DFT results

Q: What does r²SCAN give for Cr4Ni3PdAs4 (Pm)?
A: The unit cell volume (12 atoms) is 167.8 Å³.

Q: What does r²SCAN give for PdGa2 (Fm-3m)?
A: The unit cell volume (12 atoms) is 207.5 Å³.

Task: estimate the PET-OMat (a learned potential that was trained on PBE), at its own relaxed structure and not DFT's result for RbBO2 (R-3c).
Answer: unit cell volume (hexagonal axes, 72 atoms) 1230 Å³

Q: What does optB86b-vdW give for lillianite (Bi2Pb3S6)?
A: The unit cell volume is 1141 Å³, the number of formula units Z is 4 and the volume per atom is 25.94 Å³.

Q: What does r²SCAN give for rhombohedral Ti2ZrC (R-3m)?
A: The unit cell volume (hexagonal axes, 24 atoms) is 374.9 Å³.

Q: What does GGA-PBE give for cubic ZnMn (Pm-3m) (remark: not the ground state)?
A: The unit cell volume (2 atoms) is 26.80 Å³.

Q: What does PET-MAD-S 1.6 (machine-learned potential) give for monoclinic Sn2CdPbSe4 (P2/m)?
A: The unit cell volume is 214.7 Å³ and the number of atoms in the cell is 8.

Q: What does r2SCAN+rVV10 give for orthorhombic VLiCs2S4 (Fddd)?
A: The unit cell volume is 1919 Å³ and the number of atoms in the cell is 64.

Task: estimate the DFT-LDA result for monoclinic In2CuAg3 (Pm).
Answer: unit cell volume (Z = 1) 101.9 Å³

Q: What does PET-OMAD-S (machine-learned potential) give for wurtzite AlN (P63mc)?
A: The unit cell volume (4 atoms) is 41.86 Å³.

Task: estimate the r²SCAN result for tetragonal ScK2H5 (P4/mmm).
Answer: unit cell volume (Z = 1) 155.6 Å³ and volume per atom 19.45 Å³

Task: estimate the rev-vdW-DF2 result for orthorhombic SiH3F (Cmc2_1).
Answer: unit cell volume (Z = 4) 271.8 Å³ and volume per atom 13.59 Å³

Q: What does GGA-PBEsol give for Li6La2Ag7Au (Pm)?
A: The unit cell volume (16 atoms) is 302.4 Å³.

Task: estimate the SCAN+rVV10 result for rhombohedral LiHF2 (R-3m).
Answer: unit cell volume (hexagonal axes, Z = 3) 96.02 Å³

Q: What does r2SCAN+SOC give for orthorhombic MgBa (Cmcm) (remark: doubtful: it relaxed to a cell whose proportions differ from the given one's by over 8%)?
A: The unit cell volume (Z = 4) is 356.3 Å³.

Task: estimate the GGA-PBEsol result for Rh2P (Fm-3m).
Answer: unit cell volume 164.8 Å³ and number of atoms in the cell 12